r²SCAN run on monoclinic Sr3Au3In8 [C2/m] finished: elastic constant (C11) = 91.7 GPa, elastic constant (C12) = 36.9 GPa, elastic constant (C13) = 26.1 GPa, elastic constant (C22) = 94.1 GPa, elastic constant (C23) = 42.6 GPa, elastic constant (C33) = 91.1 GPa